Q: What does r2SCAN+rVV10 give for tetragonal AgAl5Se8 [P-42m]?
A: The K_0 is 42 GPa.

Q: What does r2SCAN+U give for triclinic ScCr8Ti7F48 [P-1]?
A: The K_0 is 28 GPa.

Q: What does DFT (r2SCAN) give for Sc2Ru3RhAl4 [P4/mmm]?
A: The K_0 is 167 GPa.

Q: What does SevenNet-l3i5 (machine-learned potential) give for trigonal Hf3Ta2NbN6 [P3m1]?
A: The K_0 is 288 GPa.

Task: estimate the r2SCAN+U result for monoclinic Ba2Nd2Co4O11 [P2/m].
Answer: K_0 145 GPa

Task: estimate the DFT (r2SCAN) result for monoclinic Au2InGa [P21/m].
Answer: K_0 75 GPa

Q: What does r2SCAN+rVV10 give for Sr3Rh2Sb2 [Pbcm]?
A: The K_0 is 62 GPa.

Q: What does DFT (r2SCAN) give for NaH5P2O6 [Cc]?
A: The K_0 is 31 GPa.